Calculated properties

r²SCAN+rVV10 gives Ba8Pd3Cu (R-3m) a plasma energy of 2.23 eV, an rms band velocity at the Fermi level of 3.79 ×10⁵ m/s, a product of resistivity and mean free path of 40.3 ×10⁻¹⁶ Ω m², a ħω_p,min of 2.18 eV, a largest principal plasma frequency of 2.26 eV and a figure of merit ρλ along the optimal transport axis of 39.3 ×10⁻¹⁶ Ω m².
DFT-r2SCAN gives Zr3Ti2Co4 (C2/m) a plasma energy of 2.49 eV, an rms band velocity at the Fermi level of 2.36 ×10⁵ m/s, a product of resistivity and mean free path of 20.9 ×10⁻¹⁶ Ω m², a ħω_p,min of 2.13 eV, a largest principal plasma frequency of 2.82 eV and a figure of merit ρλ along the optimal transport axis of 17.6 ×10⁻¹⁶ Ω m².
DFT-r2SCAN gives tetragonal Ga$_7$AgMg$_2$ (P-4m2) a plasma energy of 5.88 eV, an rms band velocity at the Fermi level of 10.1 ×10⁵ m/s, a product of resistivity and mean free path of 14.9 ×10⁻¹⁶ Ω m², a ħω_p,min of 3.74 eV, a largest principal plasma frequency of 6.69 eV and a figure of merit ρλ along the optimal transport axis of 11.7 ×10⁻¹⁶ Ω m².
DFT-r2SCAN predicts that tetragonal Ir$_2$ZrHfCa (I-4m2) has a plasma energy of 3.69 eV, an rms band velocity at the Fermi level of 4.14 ×10⁵ m/s, a product of resistivity and mean free path of 16.5 ×10⁻¹⁶ Ω m², a ħω_p,min of 3.23 eV, a largest principal plasma frequency of 4.46 eV and a figure of merit ρλ along the optimal transport axis of 12.1 ×10⁻¹⁶ Ω m².
DFT-r2SCAN gives orthorhombic AlNi$_9$La$_2$ (Cmmm) a plasma energy of 2.95 eV, an rms band velocity at the Fermi level of 2.62 ×10⁵ m/s, a product of resistivity and mean free path of 16.8 ×10⁻¹⁶ Ω m², a ħω_p,min of 2.84 eV, a largest principal plasma frequency of 3.12 eV and a figure of merit ρλ along the optimal transport axis of 16.2 ×10⁻¹⁶ Ω m².
DFT-r2SCAN predicts that Y2Pd9Cu (P4/mmm) has a plasma energy of 3.33 eV, an rms band velocity at the Fermi level of 2.65 ×10⁵ m/s, a product of resistivity and mean free path of 15.3 ×10⁻¹⁶ Ω m², a ħω_p,min of 2.91 eV, a largest principal plasma frequency of 3.51 eV and a figure of merit ρλ along the optimal transport axis of 14.8 ×10⁻¹⁶ Ω m².
DFT-r2SCAN gives cubic ZnCuTiSc (F-43m) a plasma energy of 4.38 eV, an rms band velocity at the Fermi level of 4.73 ×10⁵ m/s, a product of resistivity and mean free path of 12.7 ×10⁻¹⁶ Ω m² and a spin polarization of the current of -42 %.
DFT-r2SCAN gives Sr2Mg12Sn7 (P-6) a plasma energy of 1.32 eV, an rms band velocity at the Fermi level of 3.23 ×10⁵ m/s, a product of resistivity and mean free path of 101 ×10⁻¹⁶ Ω m², a ħω_p,min of 0.73 eV, a largest principal plasma frequency of 2.04 eV and a figure of merit ρλ along the optimal transport axis of 47.6 ×10⁻¹⁶ Ω m².